Compound & Symmetry & System & Theory & Longitudinal modulus, as AMSET was given it [GPa] \\
\hline
As2 Ca1 Mg1 Zn1 & P3m1, trigonal & temperature: 900, bands: hse06, carriers: electrons, doping: 19 & strained cells' stresses (r²SCAN+rVV10) & 118 \\
Ga4 Ge1 Sb2 Se1 & I-4, tetragonal & temperature: 600, bands: hse06, carriers: electrons, doping: 19 & strained cells' stresses (r²SCAN) & 102 \\
Be1 Ge1 Sb2 & I-42d, tetragonal & - & strained cells' stresses (r²SCAN+rVV10) & 121 \\
Li2 O4 Si1 Sr1 & P3_121, trigonal & - & strained cells' stresses (r²SCAN) & 180 \\